Calculated properties

Crystal	Space group	Theory	Result
Pb₈Zn(BO₃)₆	R3̄, #148	DFT (r2SCAN)	valence-band hole effective mass within the ab plane 4.8 m_0; c-axis hole mass mh,c 2.5 m_0
Cs₃Cu₃P₂	R3̄m, #166	r²SCAN+rVV10	valence-band hole effective mass within the ab plane 1.3 m_0; c-axis hole mass mh,c 1.3 m_0
CdIn₂I₂Cl₂	C2/m, #12	r²SCAN+rVV10	hole effective mass at 8 degrees from the crystallographic a direction 0.80 m_0; effective hole mass parallel to b 1.6 m_0; mh* (8° from c*) 3.7 m_0
CsWCl₆	C2/c, #15	r²SCAN+U+rVV10	hole effective mass along the a axis 4.8 m_0; effective hole mass parallel to b 8.6 m_0
Mn₃ClF₅	Cmmm, #65	r²SCAN+U	c-axis hole mass mh,c 0.69 m_0
CsK₂PbCl₅	Immm, #71	r²SCAN+rVV10	hole effective mass along the a axis 0.24 m_0; effective hole mass parallel to b 2.5 m_0
KErS₂	R3̄m, #166	r²SCAN+rVV10	valence-band hole effective mass within the ab plane 0.60 m_0; c-axis hole mass mh,c 3.8 m_0
Y₄C₇	P2₁/c, #14	DFT (r2SCAN)	hole eff. mass (4° from c) 0.54 m_0; effective hole mass parallel to b 0.79 m_0; mh* (4° from a*) 1.1 m_0